DFT results

| compound | space group | functional | remark | result |
|---|---|---|---|---|
| FeSi-type RuSi | P213 | r2SCAN | signs depend on the cell's orientation | piezoelectric strain coefficient d14 -8.5 pC/N |
| tetragonal Zn2SnGeP4 | I-4 | r2SCAN | signs depend on the cell's orientation | piezoelectric strain coefficient d14 0.4 pC/N; piezoelectric strain coefficient d15 -0.2 pC/N; piezoelectric strain coefficient d31 -0.3 pC/N; piezoelectric strain coefficient d36 0.8 pC/N |
| tetragonal AgGaSiSe4 | I-4 | r2SCAN+rVV10 and r2SCAN | signs depend on the cell's orientation | piezoelectric strain coefficient d14 5.8 pC/N; piezoelectric strain coefficient d15 -1.6 pC/N; piezoelectric strain coefficient d31 -0.4 pC/N; piezoelectric strain coefficient d36 2.5 pC/N |
| tetragonal CuInGeS4 | I-4 | r2SCAN | signs depend on the cell's orientation | piezoelectric strain coefficient d14 3.4 pC/N; piezoelectric strain coefficient d15 3.4 pC/N; piezoelectric strain coefficient d31 4.3 pC/N; piezoelectric strain coefficient d36 12.3 pC/N |
| tetragonal Ca4AsPO | I4mm | r2SCAN | signs depend on the cell's orientation | piezoelectric strain coefficient d15 0.0 pC/N; piezoelectric strain coefficient d31 -2.2 pC/N; piezoelectric strain coefficient d33 9.8 pC/N |
| orthorhombic K2Cu(CO3)2 | Fdd2 | r2SCAN and HSE06 | signs depend on the cell's orientation | piezoelectric strain coefficient d15 -15.6 pC/N; piezoelectric strain coefficient d24 -12.9 pC/N; piezoelectric strain coefficient d31 -2.2 pC/N; piezoelectric strain coefficient d32 6.1 pC/N; piezoelectric strain coefficient d33 -7.6 pC/N |
| triclinic Zn2FeWO6 | P1 | r2SCAN+U and HSE06 | signs depend on the cell's orientation | piezoelectric strain coefficient d21 0.9 pC/N; piezoelectric strain coefficient d22 -0.6 pC/N; piezoelectric strain coefficient d23 0.5 pC/N; piezoelectric strain coefficient d24 6.9 pC/N; piezoelectric strain coefficient d25 0.6 pC/N; piezoelectric strain coefficient d26 3.4 pC/N |
| monoclinic Be2Sn2As3P | C2 | r2SCAN | signs depend on the cell's orientation | piezoelectric strain coefficient d14 0.6 pC/N; piezoelectric strain coefficient d16 -0.7 pC/N; piezoelectric strain coefficient d21 -0.3 pC/N; piezoelectric strain coefficient d22 0.1 pC/N; piezoelectric strain coefficient d23 0.7 pC/N; piezoelectric strain coefficient d25 0.7 pC/N |
| rhombohedral KIO3 | R3c | r2SCAN | signs depend on the cell's orientation | piezoelectric strain coefficient d15 25.9 pC/N; piezoelectric strain coefficient d22 6.0 pC/N; piezoelectric strain coefficient d31 -13.0 pC/N; piezoelectric strain coefficient d33 73.5 pC/N |